Calculated properties

intermetallic MgHfIr2 (space group P4/mmm) | DFT-r2SCAN | heat of formation -0.9 eV atom⁻¹
Sc on GaP(001) | r2SCAN with HSE06 band edges (remark: this method failed a lab check: a barrier's change between two contacts on one III–V crystal; this method failed a lab check: a barrier's change between two nitrides or other such compounds on Si or Ge) | barrier height ΦBn 0.745 eV | barrier height ΦBp 1.49 eV
MgHgSi2P4 (space group I-4), Al on Mg's site, in the growth that favours it most | r2SCAN with HSE06 band edges | defect formation energy with EF halfway between the VBM and CBM 0.14 eV
La2Ir2Ge (lanthanum iridium germanide) (space group C2/c) | DFT-r2SCAN | g(EF) 0.58 per eV per atom
Mg3HgTe4 (magnesium mercury telluride) (space group P-43m) | r2SCAN+rVV10 | energy above the convex hull 10 meV/atom | atomisation energy per atom 2.83 eV atom⁻¹ | theoretical density 4.83 g/cm^3 | formation energy E_f calculated with spin–orbit coupling (SOC) -0.799 eV atom⁻¹
Ni8ZnP2 (nickel zinc phosphide) (space group P-1) | DFT-r2SCAN | heat of formation -0.3 eV atom⁻¹
AgVBr4 (silver vanadium bromide) (space group C2/c) | r2SCAN+U+rVV10 | zz component of the Ag electric-field-gradient tensor in its principal axis system -6.47 ×10²¹ V/m² | Ag-site field-gradient asymmetry parameter 0.40 | zz component of the V electric-field-gradient tensor in its principal axis system -8.47 ×10²¹ V/m² | V-site field-gradient asymmetry parameter 0.01 | magnitude of the V quadrupole coupling constant 10.7 MHz | position of the highest-frequency peak in the vanadium NQR spectrum 2.28 MHz
V2(PO4)3 (space group P2_1/c) | r2SCAN+U shifted to the HSE06 gap | calculated blueshift of the absorption onset from the bandgap 0.05 eV | energy at which direct absorption first reaches 10 per micrometre 2.30 eV | direct absorption coefficient at 589 nm 3.0 per μm | photovoltaic efficiency limit of a 0.5 μm film from direct optical transitions 20.9 %
Ta4GaSi (space group P4/mcc) | DFT-r2SCAN | shear modulus of elasticity 128 GPa | Young's modulus E 320 GPa | Poisson's ratio 0.25 | theoretical density 13.9 g/cm^3 | bulk modulus B 214 GPa | universal anisotropy 0.22
Ca4P6N12S (space group I-43m), electron carriers | r2SCAN + SOC | thermoelectric power at 900 K and a carrier density of 1e+18 cm⁻³ -606 uV/K | thermoelectric power at 900 K and a carrier density of 1e+19 cm⁻³ -410 uV/K | thermoelectric power at 900 K and a carrier density of 1e+20 cm⁻³ -231 uV/K | thermoelectric power at 900 K and a carrier density of 1e+21 cm⁻³ -125 uV/K
Ca2MnSnSe4 (calcium manganese tin selenide) (space group P2/m), neutral calcium monovacancy (site 2 of 2), cell size N_atoms = 32 | r2SCAN+rVV10 (remark: doubtful: the moment doesn't fit the electron count, so bands are partly filled on this k-mesh) | total spin moment per cell 18.25 Bohr magnetons | max. atomic spin moment ms 4.619 Bohr magnetons
Pt5Ga3 on AlP(001) | DFT-r2SCAN | interfacial energy 0.30 J/m²
CoZnGe (cobalt zinc germanide) (space group P4_2/mmc) | DFT-r2SCAN | net magnetic moment μ 0.1 Bohr magnetons per atom
MnCr2Te6 (manganese chromium telluride) (space group C2/m) | r2SCAN + SOC | μ₀M_spin 0.40 T
KFeAuI5 (potassium iron gold iodide) (space group C2/c) | r2SCAN+U+rVV10 | nearest-neighbour Fe–I distance 2.54 Å | nearest-neighbour Au–I distance 2.61 Å | nearest-neighbour K–I distance 3.50 Å
intermetallic Sr3Zn2Sn4 (space group C2/m) | DFT-r2SCAN (remark: metallic, and in good metals electrons carry most of the heat) | Pugh ratio (K/G) 1.45 | longitudinal sound velocity 3.82 km s⁻¹ | transverse acoustic velocity 2.29 km s⁻¹ | mean sound speed 2.53 km s⁻¹ | TD 244 K | minimum lattice thermal conductivity κ_min 0.49 W/m·K